First-principles data

According to r²SCAN, monoclinic CsKLi2ZrS4 in P2 has an avg. NN distance at the S site (3 neighbors) of 2.489 Å.